Simulation summary

film of crystalline W$_3$YN$_4$ on amorphous HfO$_2$, with 4.5 interfacial O atoms per nm² / r²SCAN with HSE06 band edges (remark: a learned potential made the glass; doubtful) / p-type SBH 3.544 eV
film of crystalline TaZr on amorphous ZrO$_2$, with 2 interfacial O atoms per nm² / r²SCAN with HSE06 band edges (remark: a learned potential made the glass; doubtful) / p-type SBH 4.166 eV
crystalline TiVN2 on amorphous Al2O3 with 4.5 O/nm² between them / r²SCAN with HSE06 band edges (remark: a learned potential made the glass; doubtful) / p-type SBH 2.889 eV
W3Ni on amorphous ZrO2 / r²SCAN with HSE06 band edges (remark: a learned potential made the glass; doubtful) / p-type SBH 3.795 eV
amorphous Ca0.9B0.1O1.05 on GaN / r²SCAN with hybrid band edges (remark: a learned potential made the glass) / barrier height for holes going from GaN to Ca$_{0.9}$B$_{0.1}$O$_{1.05}$ 0.541 eV
film of Mg$_3$Ti on amorphous ZrO$_2$ / r²SCAN with HSE06 band edges (remark: a learned potential made the glass; doubtful) / p-type SBH 4.34 eV
film of PtSi on amorphous Al$_2$O$_3$ / r²SCAN with HSE06 band edges (remark: a learned potential made the glass; doubtful) / p-type SBH 3.88 eV
GaN–amorphous Hf$_{0.6}$Ti$_{0.4}$O$_{1.45}$N$_{0.36}$ interface / r²SCAN with hybrid band edges (remark: a learned potential made the glass) / barrier height for holes going from GaN to Hf$_{0.6}$Ti$_{0.4}$O$_{1.45}$N$_{0.36}$ 0.17 eV